According to r2SCAN+rVV10 and r2SCAN, C3H5N5O3Zn [Cc] (remark: signs depend on the cell's orientation) has a piezoelectric stress coefficient e11 of -0.07 C/m2, a piezoelectric stress coefficient e12 of -0.07 C/m2, a piezoelectric stress coefficient e13 of 0.06 C/m2, a piezoelectric stress coefficient e15 of 0.04 C/m2, a piezoelectric stress coefficient e24 of -0.06 C/m2 and a piezoelectric stress coefficient e26 of -0.12 C/m2.

At the r2SCAN and HSE06 level, MgMnS2 [R3m] (remark: signs depend on the cell's orientation) shows a piezoelectric stress coefficient e15 of 0.15 C/m2, a piezoelectric stress coefficient e22 of 0.19 C/m2, a piezoelectric stress coefficient e31 of 0.13 C/m2 and a piezoelectric stress coefficient e33 of -0.27 C/m2.

At the DFT-r2SCAN level, Bi4Ti3O12 [Cc] (remark: signs depend on the cell's orientation) shows a piezoelectric stress coefficient e31 of 2.08 C/m2, a piezoelectric stress coefficient e32 of 4.07 C/m2, a piezoelectric stress coefficient e33 of 5.44 C/m2 and a piezoelectric stress coefficient e35 of -0.35 C/m2.

At the r2SCAN+rVV10 and r2SCAN level, Ga2Te2Se [Cc] (remark: signs depend on the cell's orientation) shows a piezoelectric stress coefficient e31 of 0.01 C/m2, a piezoelectric stress coefficient e32 of -0.02 C/m2, a piezoelectric stress coefficient e33 of 0.25 C/m2 and a piezoelectric stress coefficient e35 of 0.01 C/m2.

At the r2SCAN+U and HSE06 level, SnVO4 [I41md] (remark: signs depend on the cell's orientation) shows a piezoelectric stress coefficient e15 of 2.40 C/m2, a piezoelectric stress coefficient e31 of -0.02 C/m2 and a piezoelectric stress coefficient e33 of -1.13 C/m2.

According to DFT-r2SCAN, TeSO4 [Cc] (remark: signs depend on the cell's orientation) has a piezoelectric stress coefficient e31 of -0.97 C/m2, a piezoelectric stress coefficient e32 of -0.04 C/m2, a piezoelectric stress coefficient e33 of -0.17 C/m2 and a piezoelectric stress coefficient e35 of -1.49 C/m2.

At the DFT-r2SCAN level, LiMgAlH6 [P321] (remark: signs depend on the cell's orientation) shows a piezoelectric stress coefficient e11 of -0.02 C/m2 and a piezoelectric stress coefficient e14 of -0.10 C/m2.

According to DFT-r2SCAN, chalcopyrite MgSiAs2 [I-42d] (remark: signs depend on the cell's orientation) has a piezoelectric stress coefficient e14 of 0.10 C/m2 and a piezoelectric stress coefficient e36 of 0.18 C/m2.